First-principles data

* TiNi5 (P6_3/mmc): optB86b-vdW (remark: doubtful: it includes the strain energy of another functional's geometry) energy difference ΔE with respect to the Cmmm phase 119.9 meV/atom